We ran r2SCAN+U+rVV10 shifted to the HSE06 gap on tetragonal Cs₂KMn₂Br₇ (I4/mmm) and found that its direct optical absorption onset E_onset at 1 μm⁻¹ is 4.81 eV, its theoretical absorption threshold measured from the band-gap energy is 0.35 eV, its direct optical absorption onset E_onset at 10 μm⁻¹ is 5.06 eV, its direct contribution to the absorption coefficient at 589 nm is 0.00 per μm and its ideal PCE at 0.5 μm absorber thickness (direct transitions only) is 0.0 %. When monoclinic CsInF₄·2H₂O (C2/c) is calculated with r2SCAN shifted to the HSE06 gap, the direct optical absorption onset E_onset at 1 μm⁻¹ is 7.80 eV, the theoretical absorption threshold measured from the band-gap energy is 0.58 eV, the direct optical absorption onset E_onset at 10 μm⁻¹ is 8.24 eV, the direct contribution to the absorption coefficient at 589 nm is 0.00 per μm and the ideal PCE at 0.5 μm absorber thickness (direct transitions only) is 0.0 %. We ran r2SCAN shifted to the HSE06 gap on orthorhombic In₂HfTeO₈ (Cmmm) and found that its direct optical absorption onset E_onset at 1 μm⁻¹ is 3.61 eV, its theoretical absorption threshold measured from the band-gap energy is 0.60 eV, its direct optical absorption onset E_onset at 10 μm⁻¹ is 4.61 eV, its direct contribution to the absorption coefficient at 589 nm is 0.00 per μm and its ideal PCE at 0.5 μm absorber thickness (direct transitions only) is 1.1 %. When orthorhombic C₃F₄ (Pbcn) is calculated with r2SCAN+rVV10 shifted to the HSE06 gap, the direct optical absorption onset E_onset at 1 μm⁻¹ is 7.64 eV, the theoretical absorption threshold measured from the band-gap energy is 0.99 eV, the direct optical absorption onset E_onset at 10 μm⁻¹ is 7.93 eV, the direct contribution to the absorption coefficient at 589 nm is 0.00 per μm and the ideal PCE at 0.5 μm absorber thickness (direct transitions only) is 0.0 %. When orthorhombic KGdBeS₃ (Cmcm) is calculated with r2SCAN shifted to the HSE06 gap, the direct optical absorption onset E_onset at 1 μm⁻¹ is 3.68 eV, the theoretical absorption threshold measured from the band-gap energy is 0.13 eV, the direct optical absorption onset E_onset at 10 μm⁻¹ is 3.97 eV, the direct contribution to the absorption coefficient at 589 nm is 0.00 per μm and the ideal PCE at 0.5 μm absorber thickness (direct transitions only) is 0.6 %. When orthorhombic InAsO₄ (Cmcm) is calculated with r2SCAN shifted to the HSE06 gap, the direct optical absorption onset E_onset at 1 μm⁻¹ is 3.98 eV, the theoretical absorption threshold measured from the band-gap energy is 0.49 eV, the direct optical absorption onset E_onset at 10 μm⁻¹ is 5.44 eV, the direct contribution to the absorption coefficient at 589 nm is 0.00 per μm and the ideal PCE at 0.5 μm absorber thickness (direct transitions only) is 0.3 %. We ran r2SCAN shifted to the HSE06 gap + SOC on monoclinic Rb₂TlYCl₆ (P2₁/c) and found that its direct optical absorption onset E_onset at 1 μm⁻¹ is 4.94 eV, its theoretical absorption threshold measured from the band-gap energy is 0.04 eV, its direct optical absorption onset E_onset at 10 μm⁻¹ is 5.10 eV, its direct contribution to the absorption coefficient at 589 nm is 0.00 per μm and its ideal PCE at 0.5 μm absorber thickness (direct transitions only) is 0.0 %. We ran r2SCAN+rVV10 shifted to the HSE06 gap on CsRbGeOS2 (C2/m) and found that its direct optical absorption onset E_onset at 1 μm⁻¹ is 4.32 eV, its theoretical absorption threshold measured from the band-gap energy is 0.24 eV, its direct optical absorption onset E_onset at 10 μm⁻¹ is 4.99 eV, its direct contribution to the absorption coefficient at 589 nm is 0.00 per μm and its ideal PCE at 0.5 μm absorber thickness (direct transitions only) is 0.0 %. We ran r2SCAN+rVV10 shifted to the HSE06 gap on monoclinic C₈H₉F₂N₃O₄ (P2₁) and found that its direct optical absorption onset E_onset at 1 μm⁻¹ is 4.50 eV, its theoretical absorption threshold measured from the band-gap energy is 0.00 eV, its direct optical absorption onset E_onset at 10 μm⁻¹ is 4.61 eV, its direct contribution to the absorption coefficient at 589 nm is 0.00 per μm and its ideal PCE at 0.5 μm absorber thickness (direct transitions only) is 0.0 %. When monoclinic C₆H₇NS (Pc) is calculated with r2SCAN+rVV10 shifted to the HSE06 gap, the direct optical absorption onset E_onset at 1 μm⁻¹ is 3.71 eV, the theoretical absorption threshold measured from the band-gap energy is 0.05 eV, the direct optical absorption onset E_onset at 10 μm⁻¹ is 4.17 eV, the direct contribution to the absorption coefficient at 589 nm is 0.00 per μm and the ideal PCE at 0.5 μm absorber thickness (direct transitions only) is 0.5 %. We ran r2SCAN shifted to the HSE06 gap on Rb6Be8O11 (P-1) and found that its direct optical absorption onset E_onset at 1 μm⁻¹ is 4.76 eV, its theoretical absorption threshold measured from the band-gap energy is 0.35 eV, its direct optical absorption onset E_onset at 10 μm⁻¹ is 6.71 eV, its direct contribution to the absorption coefficient at 589 nm is 0.00 per μm and its ideal PCE at 0.5 μm absorber thickness (direct transitions only) is 0.0 %. When triclinic C₁₆H₁₇NO₂ (P-1) is calculated with r2SCAN+rVV10 shifted to the HSE06 gap, the direct optical absorption onset E_onset at 1 μm⁻¹ is 3.89 eV, the theoretical absorption threshold measured from the band-gap energy is 0.06 eV, the direct optical absorption onset E_onset at 10 μm⁻¹ is 3.99 eV, the direct contribution to the absorption coefficient at 589 nm is 0.00 per μm and the ideal PCE at 0.5 μm absorber thickness (direct transitions only) is 0.1 %.